Calculated properties

Calculations on intermetallic AuGa2 in I4/mcm, #140 with PET-MAD-S 1.6 (machine-learned potential) (remark: doubtful: it relaxed to a cell whose proportions differ from the given one's by over 8%) yield a cell volume V (12 atoms) of 213.8 Å³ and a volume per atom of 17.82 Å³. Calculations on intermetallic Ba3AuSn22 in R3m, #160 with r²SCAN yield a volume of the conventional unit cell (hexagonal axes) of 2752 Å³ and a number of atoms in the cell of 78.